According to DFT-r2SCAN, AgIn$_{2}$ (Fm-3m) has a crystallographic density D$_{x}$ of 7.73 g/cm^3, a decomposition energy (negative if stable) of -20 meV/atom, a crystal binding energy relative to isolated atoms of 2.62 eV atom⁻¹ and a density of states at the Fermi energy of 0.34 per eV per atom.